Calculated properties

crystal; space group; method; energy above the convex hull [meV atom⁻¹]; atomization energy per atom [eV/atom]; electronic density of states at the Fermi level N(E_F) [per eV per atom]; Sommerfeld constant without mass enhancement [mJ/(mol K²)]; D_calc [g/cm³]
YIn2F4; I4/mmm; r2SCAN meta-GGA; 130; 4.74; 0.11; 1.89; 3.87